With DFT-r2SCAN, we obtain for YMg2In (P4/mmm, tetragonal) (remark: metallic, and in good metals electrons carry most of the heat) a B/G of 1.69, a vl of 4.62 km/s, a shear sound velocity of 2.65 km/s, an average speed of sound of 2.95 km/s, a T_Debye of 303 K and a minimum lattice contribution to the thermal conductivity of 0.66 W/(m·K).

Calculations on Y3V2N6 (I4/mmm, tetragonal) with DFT-r2SCAN (remark: metallic, and in good metals electrons carry most of the heat) yield a B/G of 1.89, a vl of 7.62 km/s, a shear sound velocity of 4.24 km/s, an average speed of sound of 4.73 km/s, a T_Debye of 611 K and a minimum lattice contribution to the thermal conductivity of 1.7 W/(m·K).

With DFT-r2SCAN, we obtain for spinel zirconium(IV) nitride a B/G of 2.38, a vl of 7.66 km/s, a shear sound velocity of 3.97 km/s, an average speed of sound of 4.45 km/s, a T_Debye of 555 K and a minimum lattice contribution to the thermal conductivity of 1.5 W/(m·K).

Calculations on ScTi2Rh3 (P4/mmm, tetragonal) with DFT-r2SCAN (remark: metallic, and in good metals electrons carry most of the heat) yield a B/G of 3.15, a vl of 5.44 km/s, a shear sound velocity of 2.57 km/s, an average speed of sound of 2.89 km/s, a T_Debye of 346 K and a minimum lattice contribution to the thermal conductivity of 0.95 W/(m·K).

With r²SCAN+rVV10, we obtain for MnZrSe3 (P21/m, monoclinic) a B/G of 1.94, a vl of 3.91 km/s, a shear sound velocity of 2.16 km/s, an average speed of sound of 2.40 km/s, a T_Debye of 251 K and a minimum lattice contribution to the thermal conductivity of 0.56 W/(m·K).

With DFT-r2SCAN, we obtain for TiTa2Ge6 (C222) (remark: metallic, and in good metals electrons carry most of the heat) a B/G of 1.31, a vl of 5.60 km/s, a shear sound velocity of 3.45 km/s, an average speed of sound of 3.80 km/s, a T_Debye of 450 K and a minimum lattice contribution to the thermal conductivity of 1.1 W/(m·K).

Calculations on Sc2InSe (P63/mmc) with DFT-r2SCAN (remark: metallic, and in good metals electrons carry most of the heat) yield a B/G of 1.74, a vl of 5.01 km/s, a shear sound velocity of 2.85 km/s, an average speed of sound of 3.17 km/s, a T_Debye of 334 K and a minimum lattice contribution to the thermal conductivity of 0.75 W/(m·K).

Calculations on Y2RuCu3Ga4 (P-4m2, tetragonal) with DFT-r2SCAN (remark: metallic, and in good metals electrons carry most of the heat) yield a B/G of 2.26, a vl of 4.97 km/s, a shear sound velocity of 2.62 km/s, an average speed of sound of 2.93 km/s, a T_Debye of 340 K and a minimum lattice contribution to the thermal conductivity of 0.86 W/(m·K).

With DFT-r2SCAN, we obtain for Hf4GaSnC2 (P-6m2, hexagonal) (remark: metallic, and in good metals electrons carry most of the heat) a B/G of 1.42, a vl of 5.04 km/s, a shear sound velocity of 3.04 km/s, an average speed of sound of 3.36 km/s, a T_Debye of 391 K and a minimum lattice contribution to the thermal conductivity of 0.95 W/(m·K).

Calculations on Sr3SnS4 (Pmm2, orthorhombic) with r²SCAN+rVV10 yield a B/G of 1.73, a vl of 4.81 km/s, a shear sound velocity of 2.75 km/s, an average speed of sound of 3.05 km/s, a T_Debye of 304 K and a minimum lattice contribution to the thermal conductivity of 0.64 W/(m·K).

Calculations on TaMoPt2 (Pmm2, orthorhombic) with DFT-r2SCAN (remark: metallic, and in good metals electrons carry most of the heat) yield a B/G of 1.91, a vl of 5.18 km/s, a shear sound velocity of 2.88 km/s, an average speed of sound of 3.20 km/s, a T_Debye of 382 K and a minimum lattice contribution to the thermal conductivity of 0.97 W/(m·K).

With DFT-r2SCAN, we obtain for ErVO4 (I41/amd) a B/G of 2.62, a vl of 6.13 km/s, a shear sound velocity of 3.09 km/s, an average speed of sound of 3.46 km/s, a T_Debye of 439 K and a minimum lattice contribution to the thermal conductivity of 1.2 W/(m·K).

With DFT-r2SCAN, we obtain for Ca2PO3N (Pnma, orthorhombic) a B/G of 2.06, a vl of 7.05 km/s, a shear sound velocity of 3.83 km/s, an average speed of sound of 4.27 km/s, a T_Debye of 550 K and a minimum lattice contribution to the thermal conductivity of 1.5 W/(m·K).

Calculations on Ca3AuSn2 (P4/mmm, tetragonal) with DFT-r2SCAN (remark: metallic, and in good metals electrons carry most of the heat) yield a B/G of 1.83, a vl of 3.75 km/s, a shear sound velocity of 2.11 km/s, an average speed of sound of 2.34 km/s, a T_Debye of 234 K and a minimum lattice contribution to the thermal conductivity of 0.50 W/(m·K).

Calculations on La2B3Cl (P-6m2, hexagonal) with DFT-r2SCAN (remark: metallic, and in good metals electrons carry most of the heat) yield a B/G of 1.53, a vl of 5.19 km/s, a shear sound velocity of 3.07 km/s, an average speed of sound of 3.40 km/s, a T_Debye of 385 K and a minimum lattice contribution to the thermal conductivity of 0.91 W/(m·K).

Calculations on Y3Pt2ZnIn3 (P-62m) with DFT-r2SCAN (remark: metallic, and in good metals electrons carry most of the heat) yield a B/G of 2.15, a vl of 4.14 km/s, a shear sound velocity of 2.22 km/s, an average speed of sound of 2.48 km/s, a T_Debye of 264 K and a minimum lattice contribution to the thermal conductivity of 0.61 W/(m·K).